DFT results

We ran r2SCAN+D3 on amorphous Ge32As23Se45 (remark: a learned potential made the glass) and found that its calculated band gap Eg excluding band-tail states is 1.403 eV.

We ran DFT-HSE06 on amorphous Ge18Si16Te46.9Se19.1 (remark: a learned potential made the glass) and found that its calculated band gap Eg excluding band-tail states is 1.515 eV.